Computed values

| Crystal | Symmetry | Functional | Maximum ρλ over the transport axes [×10⁻¹⁶ Ω m²] |
|---|---|---|---|
| Li₃N₄Ni₄Sr₃ | Immm | DFT-r2SCAN | 529 |
| La₃Ni₂Rh₄ | P1̄ | DFT-r2SCAN | 26.5 |
| Ti3PdPt2 | Cmmm | DFT-r2SCAN | 12.4 |
| Mo₃Nb₄W | P4/mmm | DFT-r2SCAN | 8.17 |